Calculated properties

InGa2BAs4 (P-4m2) was studied in GFN1-xTB (tight binding), where its unit cell volume (8 atoms) equals 170.9 Å³.
SrSi2 (No. 212) was studied in PBEsol, where its unit cell volume equals 273.7 Å³, its number of atoms in the cell equals 12 and its volume per atom equals 22.81 Å³.
Within MACE-MPA-0 (machine-learned potential), InLu3Mg2 (No. 164) is found to have a unit-cell volume of 153.1 Å³ and a number of atoms in the cell of 6.
ordered Si1.5Ge0.5C (No. 5) was studied in GFN1-xTB (tight binding) (remark: doubtful: it relaxed to a cell whose proportions differ from the given one's by over 8%), where its unit cell volume (12 atoms) equals 177.8 Å³.
Sr3SiSe (No. 156) was studied in PBEsol, where its unit cell volume (5 atoms) equals 165.5 Å³.
Within PBEsol, Ca2Cs2AsSb (No. 99) is found to have a volume of the conventional unit cell of 233.1 Å³ and a number of formula units Z of 1.
Within r2SCAN, CdCuP (No. 216) is found to have a volume of the conventional unit cell of 205.7 Å³ and a number of formula units Z of 4.
Within r2SCAN, CaCuGa2Si (Imm2) is found to have a unit cell volume of 176.4 Å³, a number of formula units Z of 2 and a volume per atom of 17.64 Å³.
Within r2SCAN+rVV10, AlAsO4 (I-4) is found to have a volume of the conventional unit cell (12 atoms) of 188.9 Å³.
PaBaPO2 (No. 99) was studied in r2SCAN, where its cell volume equals 107.8 Å³ and its number of atoms in the cell equals 5.
Within PBEsol, HgZn2SeTe2 (Imm2) is found to have a cell volume (Z = 2) of 337.9 Å³ and a volume per atom of 28.15 Å³.
SrBr2 (No. 62) was studied in r2SCAN, where its unit cell volume equals 421.9 Å³, its number of atoms in the cell equals 12 and its volume per atom equals 35.15 Å³.
Within optB86b-vdW, AlCuTa (No. 129) is found to have a cell volume (6 atoms) of 92.64 Å³ and a volume per atom of 15.44 Å³.
InAlGe2 (P4/mmm) was studied in LDA, where its unit cell volume equals 78.35 Å³ and its number of atoms in the cell equals 4.
Within PET-OMat-S (machine-learned potential), AlNb (No. 65) is found to have a cell volume V of 67.82 Å³ and a number of formula units Z of 2.
Within r2SCAN+SOC, SnHgNa2Cl6 (No. 146) is found to have a unit-cell volume (hexagonal axes) of 797.8 Å³, a number of formula units Z of 3 and a volume per atom of 26.59 Å³.
Within r2SCAN+U+rVV10, YNiO5P (No. 2) is found to have a volume of the unit cell of 188.8 Å³, a number of atoms in the cell of 16 and a volume per atom of 11.80 Å³.
GaIn3Se3S (No. 156) was studied in PBE+D3(BJ), where its unit cell volume equals 217.9 Å³ and its number of formula units Z equals 1.
kononovite (NaMgSO4F) was studied in r2SCAN, where its unit cell volume equals 365.4 Å³ and its number of formula units Z equals 4.
Nb3ZrC3 (No. 160) was studied in PBEsol, where its cell volume (hexagonal axes, Z = 3) equals 266.6 Å³.
Within SevenNet-0 (machine-learned potential), In3Pt2Nd3 (No. 189) is found to have a unit cell volume of 203.7 Å³ and a number of atoms in the cell of 8.
AlInSb2 (No. 38) was studied in PBE+D3(BJ) (remark: doubtful: it relaxed to a cell whose proportions differ from the given one's by over 8%), where its unit cell volume equals 202.9 Å³ and its number of formula units Z equals 2.
LiAuSrSi2 (No. 119) was studied in PET-OMAD-S (machine-learned potential), where its unit-cell volume equals 188.6 Å³ and its number of atoms in the cell equals 10.
BaCa2Pt (Cmcm) was studied in r2SCAN, where its volume of the unit cell equals 565.8 Å³ and its number of atoms in the cell equals 16.
fluorite-type Al2Pt (No. 225) was studied in PET-OMAD-S (machine-learned potential), where its unit-cell volume (12 atoms) equals 204.9 Å³.
Within PBEsol+U, Zn5MgSe4Te2 (No. 156) is found to have a volume of the unit cell of 294.6 Å³ and a number of atoms in the cell of 12.
Mn4Ir7Ge6 (Im-3m) was studied in r2SCAN, where its cell volume V equals 519.2 Å³, its number of atoms in the cell equals 34 and its volume per atom equals 15.27 Å³.
Within PBE, PbSi4Ge5 (No. 119) is found to have a volume of the conventional unit cell of 477.4 Å³, a number of atoms in the cell of 20 and a volume per atom of 23.87 Å³.
Within PBEsol+D3(BJ), C5P4 (No. 161) is found to have a cell volume (hexagonal axes, 54 atoms) of 883.3 Å³ and a volume per atom of 16.36 Å³.
Zn3PbSe2Te2 (No. 38) was studied in vdW-DF3-opt1, where its cell volume (Z = 2) equals 442.9 Å³.
Within PET-OMAD-S (machine-learned potential), AgRuMo (No. 107) is found to have a volume of the conventional unit cell (Z = 2) of 92.25 Å³.
TbHo2BiO3 (C2/m) was studied in r2SCAN, where its unit cell volume equals 520.0 Å³, its number of atoms in the cell equals 28 and its volume per atom equals 18.57 Å³.